compound  symmetry  system  method  result
orthorhombic Y₅Co₂Pt  Fmmm, orthorhombic  Zn replacing Co, 1 out of 8  optB88-vdW  N(E) within ~0.4 eV of E_F 1.018 states/eV per atom
tetragonal HfNb₄N₅  I4/m, tetragonal  -  r²SCAN  N(E) within ~0.4 eV of E_F 0.308 states/eV per atom
orthorhombic W₄ReMo₃Sn₄  Amm2, orthorhombic  -  SCAN+rVV10  N(E) within ~0.4 eV of E_F 0.404 states/eV per atom
hexagonal Ti₃GeN₂  P6₃/mmc, hexagonal  C replacing N, 1 out of 16  r²SCAN  N(E) within ~0.4 eV of E_F 0.444 states/eV per atom
orthorhombic V₁₃Cr₃  Amm2, orthorhombic  -  HSE  N(E) within ~0.4 eV of E_F 1.060 states/eV per atom
tetragonal ZrCo₂Sn  I4/mmm, tetragonal  -  LDA  N(E) within ~0.4 eV of E_F 0.763 states/eV per atom; spin polarization near E_F -18.90 %; largest atomic spin magnetic moment 0.822 μ_B
Pd9AuSn2  P4/mmm  neutral Au-on-Sn antisite, 24-atom cell  r2SCAN+D3(BJ)-ATM  N(E) within ~0.4 eV of E_F 0.776 states/eV per atom
orthorhombic ordered Ta₀.₅Nb₀.₅Ni  Imma, orthorhombic  -  vdW-DF2  N(E) within ~0.4 eV of E_F 0.717 states/eV per atom; enthalpy of mixing ΔH_mix from the P4/nmm end members TaNi and NbNi -0.079 meV/atom
monoclinic La₃Y₂LuSb₃As₃  Cm, monoclinic  -  HSE  N(E) within ~0.4 eV of E_F 0.094 states/eV per atom
trigonal V₂SnO₆  P3̄1m, trigonal  ↑↓↑↓ spin stacking of (0001) planes  LAK  N(E) within ~0.4 eV of E_F 0.420 states/eV per atom; largest atomic spin magnetic moment 1.006 μ_B
tetragonal ordered SrMg₂Sn₀.₅Ge₁.₅  P4̄m2, tetragonal  -  GGA-PBEsol  N(E) within ~0.4 eV of E_F 0.213 states/eV per atom
tetragonal MoFePt₁₄  P4/mmm, tetragonal  -  r2SCAN+rVV10  N(E) within ~0.4 eV of E_F 0.967 states/eV per atom; spin polarization near E_F -0.20 %; largest atomic spin magnetic moment 3.606 μ_B
Nb6C3N  R3  neutral C vacancy (site 2 of 3), 40-atom cell  r²SCAN  N(E) within ~0.4 eV of E_F 0.406 states/eV per atom
Zr2CoNiGe2  P-4m2  -  GGA-PBEsol  N(E) within ~0.4 eV of E_F 0.708 states/eV per atom; spin polarization near E_F -2.91 %; largest atomic spin magnetic moment 0.368 μ_B; enthalpy of mixing ΔH_mix from the P4/nmm end members ZrCoGe and ZrNiGe 11.66 meV/atom
tetragonal Fe₆AlCd  P4̄m2, tetragonal  superlattice, 2/2 stacking  GGA-PBEsol  N(E) within ~0.4 eV of E_F 0.857 states/eV per atom; spin polarization near E_F -24.69 %; largest atomic spin magnetic moment 2.371 μ_B; MAE (positive for easy axis) -0.030 meV/atom; magnetocrystalline anisotropy energy density (positive for an easy axis) -0.391 MJ/m³; orbital magnetic moment of the most magnetic element 0.056 μ_B
orthorhombic Yb₅Cu₂Cd  Fmmm, orthorhombic  -  OFR2  N(E) within ~0.4 eV of E_F 0.575 states/eV per atom